{"formula": "tungsten bronze K2LaNb5O15", "xc": "r2SCAN meta-GGA", "effective mass of holes in the a–b plane [mₑ]": 8.4, "m_h* along c [mₑ]": 1.5}
{"formula": "rhombohedral Na4Pt3O8", "sg": "R-3m", "xc": "r2SCAN meta-GGA", "effective mass of holes in the a–b plane [mₑ]": 7.8, "m_h* along c [mₑ]": 3.4}
{"formula": "BiH4Cl", "sg": "P21/m", "xc": "r2SCAN+rVV10", "m*_h,b [mₑ]": 0.17, "a-axis hole mass m_h,a [mₑ]": 0.66, "out-of-plane hole effective mass (⊥ ab) [mₑ]": 36}
{"formula": "monoclinic NaSr2AcS4", "sg": "P2/m", "xc": "r2SCAN+rVV10", "hole effective mass at 5° from [101] [mₑ]": 0.83, "m*_h,b [mₑ]": 2.1, "hole effective mass at 4° from [10−1] [mₑ]": 3.0}
{"formula": "monoclinic Cs3Sr2PaS6", "sg": "C2/m", "xc": "r2SCAN+rVV10", "hole effective mass m_h* at 3° from [100] [mₑ]": 2.4, "m*_h,b [mₑ]": 2.8, "hole effective mass m_h* at 3° from the (001) normal [mₑ]": 4.1}
{"formula": "δ-BiB3O6", "xc": "r2SCAN meta-GGA", "m_h* along c [mₑ]": 0.96, "m*_h,b [mₑ]": 1.9}
{"formula": "triclinic C7H10OS4Si", "sg": "P-1", "xc": "r2SCAN+rVV10", "hole effective mass m_h* at 5° from [100] [mₑ]": 1.7, "m_h* (9° from c) [mₑ]": 14, "hole effective mass m_h* at 4° from the b* axis [mₑ]": 28}
{"formula": "Ni3Si2O5(OH)4", "sg": "P31m", "xc": "r2SCAN+U+rVV10", "effective mass of holes in the a–b plane [mₑ]": 1.9}
{"formula": "YCu2InO4", "sg": "P-3m1", "xc": "r2SCAN meta-GGA", "effective mass of holes in the a–b plane [mₑ]": 2.3, "m_h* along c [mₑ]": 16}
{"formula": "tetragonal Zr2Pt2GaSb", "sg": "I-42d", "xc": "r2SCAN meta-GGA", "effective mass of holes in the a–b plane [mₑ]": 1.1, "m_h* along c [mₑ]": 1.4}
{"formula": "monoclinic C11H8N4", "sg": "P21/m", "xc": "r2SCAN+rVV10", "m*_h,b [mₑ]": 2.4, "valence-band hole effective mass at an angle of 32° to the reciprocal axis a* [mₑ]": 4.7, "hole effective mass at 10° from [10−1] [mₑ]": 7.0}
{"formula": "BaLaCuS3", "sg": "Pnma", "xc": "r2SCAN+rVV10", "m_h* along c [mₑ]": 1.1, "m*_h,b [mₑ]": 1.6, "a-axis hole mass m_h,a [mₑ]": 3.1}
{"formula": "rhombohedral K4NiF6", "sg": "R-3c", "xc": "r2SCAN+U", "effective mass of holes in the a–b plane [mₑ]": 42, "m_h* along c [mₑ]": 42}
{"formula": "monoclinic Cs3Rb2NaBr6", "sg": "C2/m", "xc": "r2SCAN+rVV10", "hole effective mass at 13° from [101] [mₑ]": 3.9, "hole effective mass at 13° from [10−1] [mₑ]": 4.3, "m*_h,b [mₑ]": 4.4}
{"formula": "monoclinic YAs3O9", "sg": "Cc", "xc": "r2SCAN meta-GGA", "valence-band hole effective mass at an angle of 8° to the reciprocal axis a* [mₑ]": 4.7, "m_h* (8° from c) [mₑ]": 6.9, "m*_h,b [mₑ]": 14}
{"formula": "tetragonal BeIn2Se4", "sg": "I-4", "xc": "r2SCAN+rVV10", "effective mass of holes in the a–b plane [mₑ]": 0.60, "m_h* along c [mₑ]": 0.82}